First-principles data

Cd3ZnSe4 (P3m1) by PET-OMAD-S (machine-learned potential) → unit cell volume (8 atoms) 213.5 Å³